Simulation summary

Q: What does DFT (r2SCAN) give for Li2Ca7TlN2 [Cmmm]?
A: The average Bader volume of Li is 5.2 Å³, the average Bader volume of Ca is 17.9 Å³, the average Bader volume of Tl is 57.3 Å³ and the average Bader volume of N is 22.9 Å³.

Task: estimate the DFT (r2SCAN) result for PdAcSi3 [#107].
Answer: real permittivity ε′ at 633 nm 5.0 and optical dielectric constant (imaginary part, 633 nm) 21

Task: estimate the SevenNet-l3i5 (machine-learned potential) result for CrRb2Cl2Br2 [#139].
Answer: elastic constant C44 1.37 GPa and Voigt-Reuss-Hill Poisson ratio ν_VRH 0.377

Task: estimate the r2SCAN+U result for MnNiCa2O6 [#149].
Answer: mh (∥ ab) 10 m_e and effective hole mass along the crystallographic c axis 2.0 m_e